First-principles data

Crystal; Symmetry; Theory; Result
LuNi2B2C; I4/mmm, no. 139; PET-OMat-S (machine-learned potential); "cell volume V 126.3 Å³; number of atoms in the cell 12"
PtSnBr6; R3, no. 146; rev-vdW-DF2; "unit cell volume (hexagonal axes) 744.2 Å³; number of atoms in the cell 24"
NaBaBi; P-62m, no. 189; r²SCAN; "unit cell volume 334.3 Å³; number of atoms in the cell 9; volume per atom 37.14 Å³"
hexagonal C40 TiSi2; -; r²SCAN; "cell volume 125.8 Å³; number of atoms in the cell 9"
LaPtGa2; Cmmm; GGA-PBEsol; "cell volume V (16 atoms) 332.4 Å³; volume per atom 20.78 Å³"
Pd2MnIn; Fm-3m, no. 225; r²SCAN; cell volume (16 atoms) 259.2 Å³
Mg4In3Ga2; C2/m; r²SCAN; "cell volume V 385.6 Å³; number of atoms in the cell 18"
In2VO5; Cmcm, no. 63; SevenNet-0 (machine-learned potential); "unit cell volume 438.8 Å³; number of atoms in the cell 32; volume per atom 13.71 Å³"
TaPt5; P2/m; r²SCAN; volume of the conventional unit cell (6 atoms) 93.29 Å³
Cu8ZnCoTa6O24; R3, no. 146; r2SCAN+U; volume of the conventional unit cell (hexagonal axes, Z = 3) 1302 Å³
Si2P2O; Cmc21, no. 36; PBE+D4; "conventional cell volume (Z = 4) 348.5 Å³; volume per atom 17.42 Å³"
Ca2AgGa2; P4/mbm, no. 127; r²SCAN; "volume of the conventional unit cell 234.4 Å³; number of formula units Z 2"
AlGa3Te6; R-3, no. 148; SG4; "volume of the unit cell (hexagonal axes, 30 atoms) 780.8 Å³; volume per atom 26.03 Å³"
L12 NbRh3; -; r2SCAN-L; "conventional cell volume 58.84 Å³; number of atoms in the cell 4; volume per atom 14.71 Å³"
RuCuNb2; P4/mmm, no. 123; PW91; cell volume (4 atoms) 63.39 Å³
Mo2CrN3; R-3; MACE-MPA-0 (machine-learned potential); "conventional cell volume (hexagonal axes) 340.3 Å³; number of atoms in the cell 36; volume per atom 9.451 Å³"
HfTiNbGa; P4mm, no. 99; GGA-PBEsol; unit cell volume (4 atoms) 69.49 Å³
Zr2Si; R-3m, no. 166; DFT-LDA; conventional cell volume (hexagonal axes, Z = 3) 184.1 Å³
Hf2Te; I4/mmm, no. 139; GGA-PBEsol; unit cell volume (Z = 2) 127.3 Å³
ZrFeP; Pnma; r²SCAN; "unit cell volume 174.5 Å³; number of formula units Z 4"
ZrTa2PdZn2; I4mm; vdW-DF2; "unit cell volume 440.7 Å³; number of atoms in the cell 24"
Ta2VCN2; Pm, no. 6; GGA-PBEsol; volume of the unit cell (6 atoms) 64.13 Å³
beta-tin Si; -; RPBE; "volume of the unit cell 62.48 Å³; number of atoms in the cell 4"
Hf2GaN; P63/mmc; r²SCAN; cell volume V (8 atoms) 123.0 Å³
RbLi2ScAs2; P-3m1; HSE; unit cell volume (6 atoms) 134.6 Å³
InSb2O6; P-31m, no. 162; r2SCAN+rVV10; "volume of the unit cell 114.5 Å³; number of atoms in the cell 9; volume per atom 12.72 Å³"
SnSiGe2; P3m1, no. 156; MS2; "volume of the unit cell 296.6 Å³; number of atoms in the cell 12"
hcp Cu; P63/mmc, no. 194; DFT-LDA; "conventional cell volume (2 atoms) 21.97 Å³; volume per atom 10.98 Å³"
Cr2NbO6; Pbcn, no. 60; r2SCAN+U; "volume of the conventional unit cell 367.2 Å³; number of atoms in the cell 36"
Ba2Zn3Ge5; Ibam, no. 72; r²SCAN; "unit cell volume 886.4 Å³; number of formula units Z 4; volume per atom 22.16 Å³"
HfZrS2O2; Cmmm; SevenNet-0 (machine-learned potential); "unit cell volume 207.0 Å³; number of formula units Z 2"
Ti4CuAl3; R3m, no. 160; GGA-PBEsol; "unit-cell volume (hexagonal axes) 377.1 Å³; number of atoms in the cell 24; volume per atom 15.71 Å³"